Crystal	Symmetry	Functional	Result
CoPd	P4/mmm	r2SCAN	worst-axis ρ0λ 8.62 ×10⁻¹⁶ Ω m²; spin polarization of the current 36 %
HfTa₅Mo₄	P4/mmm	r2SCAN	worst-axis ρ0λ 19.3 ×10⁻¹⁶ Ω m²
AlB2-type yttrium disilicide	-	r2SCAN	worst-axis ρ0λ 12.7 ×10⁻¹⁶ Ω m²
NbCu	Cmcm	r2SCAN	worst-axis ρ0λ 20.2 ×10⁻¹⁶ Ω m²
DyPt₂Ge₂	P4/nmm	r2SCAN	worst-axis ρ0λ 24.3 ×10⁻¹⁶ Ω m²
Mg4Ag3	R-3	r2SCAN	worst-axis ρ0λ 11.4 ×10⁻¹⁶ Ω m²
Y₆Pd₂Au	Immm	r2SCAN	worst-axis ρ0λ 46.7 ×10⁻¹⁶ Ω m²
Sr₅Al₂Si₇	C2/m	r2SCAN	worst-axis ρ0λ 87.4 ×10⁻¹⁶ Ω m²